DFT results

r2SCAN run on Sr3V2AlO9 (Cm) (remark: another spin order may be lower) finished: total magnetization = 1.01 μB per formula unit
HSEsol run on Sr2MgSb2 (Cmc21) finished: total spin moment = 0.00 μB/formula unit
r2SCAN run on MgMoB4 (P6/mmm) finished: net moment per formula unit = 0.00 μB
r²SCAN+U run on NiMnUO6 (P312) finished: magnetic moment = 5.00 μB/formula unit